Computed values

orthorhombic tantalum ruthenium arsenide Ta2Ru5As [Pbam] by r2SCAN meta-GGA => electrons per atom (filled shells, As 4p) 3.4, band centre from the Fermi level (filled shells, As 4p) -5.24 eV
ZnSb2O4 [P42/mbc], interstitial Zn, in the growth that favours it most by r2SCAN with HSE06 band edges (remark: further charges may be stable) => formation energy with Fermi level in mid gap 2.81 eV
orthorhombic dysprosium rhenium carbide Dy2ReC2 [Pnma] by r2SCAN meta-GGA => states at Fermi level with spin-orbit coupling 0.38 per eV per atom
monoclinic C5H5Br5 [P21/c] by r2SCAN+rVV10 => hole mass (at 4° from a) 3.6 m_e, hole mass (along b) 5.2 m_e, hole mass (at 4° from the normal to the ab plane) 12 m_e
monoclinic praseodymium zinc manganese oxide Pr2ZnMnO6 [C2/m] by r2SCAN+U => electrons per atom (filled shells, O 2p) 5.0, band centre from the valence band top (filled shells, O 2p) -2.37 eV
orthorhombic Rb2SeS2 [Cmc21] by r2SCAN+rVV10 => distance to the next valence band 0.17 eV
Ba2LaZn2TaO8 [P4/mmm], electrons by r2SCAN + spin-orbit coupling (remark: The undoped crystal's own electrons and holes change the coefficient by 10 μV/K or more up to 10¹⁸ per cm³ at 300 K, up to 10¹⁹ at 600 K and up to 10²⁰ at 900 K, and the second set's often at heavier doping and lower temperature too. Those values hang on the gap, and on giving electrons and holes the same relaxation time. r2SCAN usually makes a gap too narrow. HSE06 gives these bands a gap of 1.27 eV) => Seebeck coefficient at 600 K (doping 1e+18 per cm³) -86 μV/K, Seebeck coefficient at 600 K (doping 1e+19 per cm³) -196 μV/K, Seebeck coefficient at 600 K (doping 1e+20 per cm³) -126 μV/K
SiO2/CdTi interface by r2SCAN with HSE06 band edges (remark: a learned potential made the glass; doubtful) => hole barrier 5.40 eV
cubic Sc6Au2ON [Fm-3m] by r2SCAN meta-GGA => volume 17 Å³ per atom
rhombohedral tetratin triphosphide (Sn4P3) [R-3m] by r2SCAN meta-GGA => bulk modulus 54 GPa
monoclinic La5O4(SeO3)2Br3 [C2/m] by r2SCAN meta-GGA => electrons per atom (filled shells, La 5d) 1.1, band centre from the valence band top (filled shells, La 5d) -2.08 eV, electrons per atom (filled shells, La 4f) 0.2, band centre from the valence band top (filled shells, La 4f) -1.21 eV, electrons per atom (filled shells, Se 4p) 2.1, band centre from the valence band top (filled shells, Se 4p) -5.20 eV
monoclinic Ti3Pt4Zn2 intermetallic [C2/m] by r2SCAN meta-GGA => field gradient Vzz (Zn) -3.27 ×10²¹ V/m², field gradient's asymmetry (Zn) 0.51, quadrupole coupling size (Zn) 9.65 MHz, highest NQR line (Zn) 2.77 MHz